Formula, Symmetry, Case, Functional, Result
Y3PdZn3Ge2, P-62m, -, r²SCAN, unscreened plasma energy of free electrons 2.77 eV; least unscreened plasma energy over polarisations 2.44 eV; lowest plasmon 14.32 eV; sunlight absorbed by an opaque piece 50 %; daylight through a 10 nm film 25 %; width of hyperbolic range 0.03 eV
MnSnO3, R3c, at 300 K, r2SCAN+U, lattice thermal conductivity (a) 11 W/(m K); lattice thermal conductivity (b) 11 W/(m K); lattice thermal conductivity (c) 11 W/(m K)
ordered Hf0.5Zr0.5O2, Pc, "Br_i diffusion, ordered ferroelectric, singly positive", HSE06, migration barrier (along [0 0 1]) 1.29 eV
RbO(011) [Immm]/CsO(011) [Immm], -, -, r2SCAN+rVV10 with HSE06 band edges, valence offset (film less substrate) -0.0572 eV; conduction offset (film less substrate) 0.214 eV
Pd2CuGa, I4/mmm, -, r²SCAN, mean interband ε2 from 800 to 2500 nm 12
Mn3RhS6, R-3, -, r²SCAN, "rms displacement at 298 K (Mn, c) 0.096 Å; rms displacement at 298 K (Mn, perpendicular to c) 0.093 Å; rms displacement at 298 K (Rh, c) 0.079 Å; rms displacement at 298 K (Rh, perpendicular to c) 0.087 Å; rms displacement at 298 K (S, c) 0.101 Å; rms displacement at 298 K (S, perpendicular to c) 0.095 Å"
La3Rh9Sn3Si2, P-62m, -, r²SCAN, resistivity times mean free path along worst axis 80.1 ×10⁻¹⁶ Ω m²
rhombohedral BS, -, interstitial H atom, r2SCAN+rVV10 with HSE06 band edges, transition level above valence band (+1/0) 1.57 eV; transition level below conduction band (+1/0) 1.39 eV; transition level above valence band (0/-1) 1.72 eV; transition level below conduction band (0/-1) 1.23 eV
Li2SO4·H2O, P2_1, -, r²SCAN, shear modulus 20 GPa; Young's modulus 49 GPa
CuZnMnSnSe4, I-4, -, r2SCAN+rVV10, "sizes of spin moments (with spin-orbit coupling, Mn) 4.18 μB"
PdCoO2 delafossite, -, -, PBEsol+U, volume 10 Å³ per atom
Ta2Fe3Co, -, "(10-10)-oriented film, approximately 12 Å thick, indexed in the ordered unit cell, with Ru on the outermost Fe sites", vdW-DF2, work function 4.6 eV